First-principles data

* MnFe₂Pd₄Ni₅ (No. 25): GGA-PBEsol unit-cell volume 147.4 Å³, number of formula units Z 1
* Ag (Fm-3m): WC unit-cell volume 67.88 Å³, number of atoms in the cell 4
* Mg₃CdPd₆Si₂ (No. 160): GGA-PBEsol unit-cell volume (hexagonal axes) 569.7 Å³, number of formula units Z 3, volume per atom 15.82 Å³
* K₂TaNbO₆ (No. 225): GGA-PBE unit-cell volume (40 atoms) 522.5 Å³, volume per atom 13.06 Å³
* SrZnSi₂N₄ (No. 4): r2SCAN meta-GGA unit-cell volume 187.8 Å³, number of atoms in the cell 16
* MgY2Cu (P4/mmm): GGA-PBEsol unit-cell volume (Z = 1) 94.16 Å³
* TaAuZn4 (P6/mmm): DFT-LDA unit-cell volume 86.43 Å³, number of atoms in the cell 6
* V₄Co₂N (No. 227): r2SCAN meta-GGA unit-cell volume (112 atoms) 1251 Å³, volume per atom 11.17 Å³
* Li₅Ge (No. 155): r2SCAN meta-GGA unit-cell volume (hexagonal axes) 288.2 Å³, number of atoms in the cell 18
* Pd₃IrGe₄ (No. 12): MACE-MPA-0 (machine-learned potential) unit-cell volume 264.9 Å³, number of formula units Z 2
* Sc₂Zr₂N₂S₃ (No. 166): r2SCAN meta-GGA unit-cell volume (hexagonal axes) 434.2 Å³, number of formula units Z 3
* Na4Mg2Zn2SbAs3 (Fmm2): r2SCAN meta-GGA unit-cell volume (48 atoms) 1095 Å³, volume per atom 22.81 Å³
* NiCu₂Zn₃ (No. 164): r2SCAN meta-GGA unit-cell volume (Z = 2) 145.6 Å³
* C₆Br₄O₆Ru₂ (No. 12): r2SCAN+D3(BJ)-ATM unit-cell volume 701.4 Å³, number of atoms in the cell 36
* A15 Ta₃Au: optB86b-vdW unit-cell volume 141.2 Å³, number of formula units Z 2, volume per atom 17.66 Å³
* FeCoPt₂ (No. 65): PET-OMat-S (machine-learned potential) unit-cell volume (Z = 8) 439.6 Å³
* SrAuSn₂Si (No. 107): r2SCAN+rVV10 unit-cell volume (10 atoms) 242.0 Å³
* CdZnSnO₄ (No. 51): SevenNet-l3i5 (machine-learned potential) unit-cell volume 188.3 Å³, number of formula units Z 2
* Ga₂AlPTe₃ (No. 8): r2SCAN+SOC unit-cell volume 391.6 Å³, number of atoms in the cell 14
* CdLaAg₂ (No. 166): GGA-PBEsol unit-cell volume (hexagonal axes) 273.5 Å³, number of formula units Z 3
* Li₂CdV₂O₇ (No. 139): PBE+U unit-cell volume 252.0 Å³, number of formula units Z 2
* ordered Ga₀.₂₅Al₀.₇₅Sb (No. 38): r2SCAN meta-GGA unit-cell volume 470.4 Å³, number of atoms in the cell 16
* TiTaO4 (P21/c): r2SCAN meta-GGA unit-cell volume (12 atoms) 136.1 Å³, volume per atom 11.34 Å³
* Pb₂MnNbO₆ (No. 8): r2SCAN+U+rVV10 unit-cell volume 257.8 Å³, number of formula units Z 2